* Ti₆Mo₂Cu₃Ni (I4mm, No. 107): DFT-PBEsol unit cell volume (24 atoms) 343.5 Å³
* ScBP2 (P3m1): DFT (LDA) unit cell volume (4 atoms) 61.35 Å³, volume per atom 15.34 Å³
* VNbS₄ (Cmmm, No. 65): DFT-PBEsol unit cell volume (12 atoms) 218.7 Å³, volume per atom 18.22 Å³
* Pd₃AuSn₂ (P3̄m1, No. 164): PET-OMat-S (machine-learned potential) unit cell volume (Z = 1) 107.1 Å³
* ε-iron monosilicide (P2₁3, No. 198): HSEsol unit cell volume 88.24 Å³, number of formula units Z 4, volume per atom 11.03 Å³
* palladium(II) selenide (P4₂/m, No. 84): DFT-HSE06 unit cell volume (Z = 8) 317.8 Å³
* MgPdAu₆ (Fmmm, No. 69): DFT-r2SCAN unit cell volume 545.9 Å³, number of formula units Z 4
* HfAg₂Au (I4/mmm, No. 139): DFT-HSE06 unit cell volume 144.9 Å³, number of atoms in the cell 8, volume per atom 18.11 Å³
* SnSi₆C (P3m1, No. 156): DFT-HSE06 unit cell volume (8 atoms) 152.6 Å³
* ordered AlTe₀.₂₅Se₀.₃₇₅S₀.₃₇₅ (Cm, No. 8): r2SCAN+D3(BJ) unit cell volume 809.5 Å³, number of atoms in the cell 32
* Mo₂Pt₄Ni₃ (C2/m, No. 12): DFT-r2SCAN unit cell volume 245.9 Å³, number of atoms in the cell 18
* B1 calcium selenide: OFR2 unit cell volume 201.8 Å³, number of atoms in the cell 8
* PtZrVTe₆ (Cm, No. 8): rVV10 unit cell volume 521.6 Å³, number of atoms in the cell 18
* YHf3TiRu5 (R3m): DFT-r2SCAN unit cell volume (hexagonal axes, Z = 3) 506.4 Å³, volume per atom 16.88 Å³
* TiMn (Pm3̄m, No. 221): DFT-r2SCAN unit cell volume 27.78 Å³, number of formula units Z 1
* SrLa₂HfO₆ (R3, No. 146): mBEEF unit cell volume (hexagonal axes, Z = 3) 477.0 Å³, volume per atom 15.90 Å³
* Ga₃AlP₄ (P4̄m2, No. 115): GFN1-xTB (tight binding) unit cell volume 177.9 Å³, number of formula units Z 1
* NaCl-type scandium phosphide: r2SCAN+rVV10 unit cell volume (Z = 4) 149.8 Å³, volume per atom 18.72 Å³
* ordered Hg₀.₅Zn₀.₅Se (P3m1, No. 156): DFT-PBE unit cell volume (4 atoms) 107.9 Å³, volume per atom 26.98 Å³
* BaBeF4 (Pnma): DFT-r2SCAN unit cell volume 328.8 Å³, number of atoms in the cell 24
* Mo₃Co₂Ni (Cmmm, No. 65): DFT-PBEsol unit cell volume (Z = 2) 150.8 Å³
* zinc-blende BP (F-43m): GFN1-xTB (tight binding) unit cell volume 95.75 Å³, number of atoms in the cell 8
* KAg₂PS₄ (I4̄2m, No. 121): HSEsol unit cell volume (Z = 2) 353.1 Å³
* GaBF₄ (Pnma, No. 62): DFT-r2SCAN unit cell volume 333.6 Å³, number of formula units Z 4, volume per atom 13.90 Å³
* ordered Ti₃In₀.₅Ga₀.₅ (P6̄m2, No. 187): DFT-r2SCAN unit cell volume (8 atoms) 137.7 Å³, volume per atom 17.21 Å³
* C15 TaV₂: r2SCAN+rVV10 unit cell volume 355.2 Å³, number of atoms in the cell 24
* In₂TaNbO₈ (P2, No. 3): TM unit cell volume 146.3 Å³, number of formula units Z 1, volume per atom 12.19 Å³
* YNi5 (P6/mmm): DFT-PBE unit cell volume (6 atoms) 81.75 Å³
* SnSiO₃ (R32, No. 155): DFT-PBE unit cell volume (hexagonal axes) 346.1 Å³, number of formula units Z 6
* Ca₂Ag (I4/mcm, No. 140): optPBE-vdW unit cell volume (Z = 4) 372.9 Å³
* face-centered cubic magnesium: DFT-r2SCAN unit cell volume (4 atoms) 90.22 Å³
* dititanium nitride (Fd3̄m, No. 227): DFT-r2SCAN unit cell volume (48 atoms) 592.8 Å³